Calculated properties

PET-OMat-S+D3(BJ) (machine-learned potential) gives C5H4N2O2 in P21/m a cell volume (Z = 2) of 253.7 Å³.
r²SCAN gives Co2ZnAl in P4/mmm a cell volume of 46.52 Å³ and a number of formula units Z of 1.
LDA predicts that wurtzite cadmium selenide has a cell volume of 111.0 Å³ and a number of formula units Z of 2.
PBEsol predicts that HfSnGe2O8 in Cmmm has a cell volume of 261.4 Å³, a number of atoms in the cell of 24 and a volume per atom of 10.89 Å³.